Computed values

InGaBP3 (P3m1, No. 156) was studied in PBEsol (remark: doubtful: the gap is so narrow that the bands may be inverted), where its mh* (harmonic average over directions) equals 0.190 m_e. Within TM, Bi2Pb2O7 (Fd-3m, No. 227) is found to have a mh* (harmonic average over directions) of 4.035 m_e. Within r2SCAN, Cs2CrF4 (I4/mmm, No. 139) (remark: not the ground state; doubtful) is found to have a mh* (harmonic average over directions) of 4.420 m_e. NaGeP (R3m, No. 160) was studied in TASK, where its mh* (harmonic average over directions) equals 0.527 m_e. NaLaTe2 (P-3m1, No. 164) was studied in PBEsol, where its mh* (harmonic average over directions) equals 0.444 m_e, its Hill-averaged shear modulus GH equals 15.21 GPa, its modulus of elasticity (Hill average) equals 38.51 GPa, its elastic stiffness coefficient c11 equals 53.48 GPa and its elastic stiffness coefficient c12 equals 22.07 GPa. BaPbCl4 (P4/mmm) was studied in LDA, where its mh* (harmonic average over directions) equals 1.281 m_e, its Hill-averaged shear modulus GH equals 13.81 GPa, its modulus of elasticity (Hill average) equals 38.00 GPa, its elastic stiffness coefficient c11 equals 69.43 GPa and its elastic stiffness coefficient c12 equals 45.05 GPa. Within PBEsol, LaPbO2Br (I4mm, No. 107) is found to have a mh* (harmonic average over directions) of 2.321 m_e, a Hill-averaged shear modulus GH of 21.97 GPa, a modulus of elasticity (Hill average) of 54.40 GPa, an elastic stiffness coefficient c11 of 102.6 GPa and an elastic stiffness coefficient c12 of 44.45 GPa. Within SCAN+rVV10, LaBrClI (Pm, No. 6) (1/1 SL) is found to have a mh* (harmonic average over directions) of 1.274 m_e.